* ordered Cd0.75Zn0.25Se0.5Te0.5 (Amm2): DFT (r2SCAN) unit cell dimension a 4.392 Å, length of lattice vector b 8.863 Å, lattice parameter c 12.45 Å, mass per unit volume 5.591 g cm⁻³, mean NN distance 2.629 Å
* Bi2Se3 (R-3m), at 2 GPa: DFT (r2SCAN) unit cell dimension a 4.098 Å, lattice parameter c 27.45 Å, mass per unit volume 8.172 g cm⁻³, mean NN distance 2.886 Å, mean distance d_avg of the 6 nearest atoms from the Se site 2.902 Å [experiment: Bi2Se3 (R-3m) at ambient pressure: a = 4.14 Å; Bi2Se3 (tetradymite, R-3m) at ambient pressure: density = 7.51 g/cm³]